{"compound": "Ba2HgS3", "space_group": "Pnma", "system": "(100)-oriented surface, outermost layer Ba, subsurface S, from the bulk band edges", "method": "HSE", "conduction band minimum below the vacuum level [eV]": 2.7}
{"compound": "Bi3RuO7", "space_group": "C2221", "system": "(111) surface, ending in O over O, 2 Bi (out of Bi2O) and O, from the bulk band edges", "method": "r²SCAN", "conduction band minimum below the vacuum level [eV]": 4.4}
{"compound": "Ba2HfS4", "space_group": "I4/mmm", "system": "(101)-oriented surface, outermost layer half a layer of S, subsurface Ba, from the bulk band edges", "method": "HSE", "conduction band minimum below the vacuum level [eV]": 3.6}
{"compound": "CuIrS2", "space_group": "C2/m", "system": "(100) surface, 17.5 Å film", "method": "HSE", "conduction band minimum below the vacuum level [eV]": 2.9}
{"compound": "Mg2ZnTe3", "space_group": "Cc", "system": "(010)-oriented surface, film 6.7 angstroms in thickness", "method": "HSEsol", "conduction band minimum below the vacuum level [eV]": 3.4}
{"compound": "stannite-type Cu2HgSiTe4", "system": "(110)-oriented surface, outermost layer Te, subsurface 2 Cu, from the bulk band edges", "method": "r2SCAN+rVV10", "conduction band minimum below the vacuum level [eV]": 4.9}
{"compound": "Ho(TeO3)Cl", "space_group": "Pnma", "system": "(010)-oriented surface, outermost layer O, subsurface HoTeOCl, from the bulk band edges", "method": "HSE", "remark": "4f levels left out", "conduction band minimum below the vacuum level [eV]": 2.9}
{"compound": "cubic double perovskite Sr2GaSbO6", "system": "(100)-oriented surface, outermost layer GaSbO4, subsurface Sr2O2, from the bulk band edges", "method": "r²SCAN", "conduction band minimum below the vacuum level [eV]": 4.2}
{"compound": "Bi2Ti2O7", "space_group": "C2/m", "system": "(110) surface, 5.6 Å film", "method": "r2SCAN+D3(BJ)", "conduction band minimum below the vacuum level [eV]": 4.1}
{"compound": "BaMg2Bi2", "space_group": "I4/mmm", "system": "(101)-oriented surface, outermost layer Bi, subsurface Mg, from the bulk band edges", "method": "r2SCAN+rVV10", "conduction band minimum below the vacuum level [eV]": 3.9}
{"compound": "BaTeSe3", "space_group": "Pnma", "system": "(011)-oriented surface, outermost layer Se, subsurface Ba, from the bulk band edges", "method": "r2SCAN+rVV10", "conduction band minimum below the vacuum level [eV]": 3.4}
{"compound": "Fr2MoOCl5", "space_group": "I4mm", "system": "(100) surface, 7.3 Å film", "method": "GGA-PBEsol", "conduction band minimum below the vacuum level [eV]": 4.5}